{"formula": "La2MnCoSi6", "sg": "Amm2, #38", "case": "-2.25% (001) biaxial strain", "xc": "r2SCAN meta-GGA", "longest distance from Si to its first shell of neighbours [Å]": 2.298, "strain normal to the (001) plane [%]": 1.577}
{"formula": "V5Si", "sg": "Cmmm, #65", "xc": "r2SCAN meta-GGA", "longest distance from Si to its first shell of neighbours [Å]": 3.125}